Computed values

Q: What does PBE+D3(BJ) give for antifluorite disodium oxide?
A: The electron band mass is 0.33 m_e.

Q: What does DFT (PBEsol) give for LiF in Fm-3m (at 3 GPa)?
A: The electron band mass is 0.92 m_e.

Q: What does PW91 give for Na2LiF3 in Immm?
A: The electron band mass is 0.63 m_e.

Task: estimate the DFT (PBE) result for cubic gallium(III) phosphide (ε_biax = -1.6% in the (001) plane).
Answer: electron band mass 0.31 m_e
In the lab, GaP (F-43m) shows an electron mass of 0.254 m_e (n-type, cyclotron mass, B along [100], pulsed-field cyclotron resonance).